{"formula": "Ge2CO2", "sg": "I-4m2, tetragonal", "xc": "r2SCAN+D3(BJ)", "unit cell volume [Å³]": 117.6, "number of formula units Z": 2}
{"formula": "MgSi2O5", "sg": "C2/c", "xc": "DFT (r2SCAN)", "unit cell volume (Z = 4) [Å³]": 358.1}
{"formula": "Al5As4Sb", "sg": "Cm, monoclinic", "xc": "GFN1-xTB (tight binding)", "unit cell volume [Å³]": 446.9, "number of formula units Z": 2, "volume per atom [Å³]": 22.34}
{"formula": "SrAu2Al2", "sg": "I4/mmm, tetragonal", "xc": "DFT (r2SCAN)", "unit cell volume (Z = 2) [Å³]": 214.7}
{"formula": "CdZn3Se4", "sg": "P-43m", "xc": "SevenNet-0 (machine-learned potential)", "unit cell volume (8 atoms) [Å³]": 201.0}
{"formula": "CdSnO3", "sg": "C2/m, monoclinic", "xc": "DFT (PBE)", "unit cell volume [Å³]": 281.8, "number of formula units Z": 4, "volume per atom [Å³]": 14.09}
{"formula": "potassium jarosite (KFe3(SO4)2(OH)6)", "xc": "r2SCAN+U", "unit cell volume (hexagonal axes, 78 atoms) [Å³]": 799.5}
{"formula": "Pb2OsBr6", "sg": "P21/c, monoclinic", "xc": "r2SCAN+rVV10", "unit cell volume [Å³]": 499.1, "number of atoms in the cell": 18, "volume per atom [Å³]": 27.73}
{"formula": "SnZrNb2S8", "sg": "P3m1, trigonal", "xc": "PBE+D3(BJ)", "unit cell volume (Z = 1) [Å³]": 242.7, "volume per atom [Å³]": 20.22}
{"formula": "Ba2IrO4", "sg": "I4/mmm, tetragonal", "xc": "DFT (PBEsol)", "unit cell volume (Z = 2) [Å³]": 209.2}
{"formula": "K2PbSn2Se4", "sg": "C2/m, monoclinic", "xc": "hybrid DFT (HSE06)", "unit cell volume [Å³]": 569.4, "number of formula units Z": 2}
{"formula": "K3BrCl2F6", "sg": "C2/m, monoclinic", "xc": "HISS", "unit cell volume (Z = 2) [Å³]": 561.5}
{"formula": "In4GaAs2P3", "sg": "I-4m2, tetragonal", "xc": "SevenNet-0 (machine-learned potential)", "unit cell volume [Å³]": 528.8, "number of formula units Z": 2, "volume per atom [Å³]": 26.44}
{"formula": "In4Se3", "sg": "R-3m, rhombohedral", "xc": "PET-OMAD-S (machine-learned potential)", "unit cell volume (hexagonal axes) [Å³]": 530.8, "number of formula units Z": 3}
{"formula": "RbMg3ZnPAs2", "sg": "Pmm2", "xc": "PET-OMAD-S (machine-learned potential)", "unit cell volume (8 atoms) [Å³]": 189.5}
{"formula": "Cu9Zn2Ge", "sg": "P4/mmm", "xc": "WC", "unit cell volume (12 atoms) [Å³]": 143.0}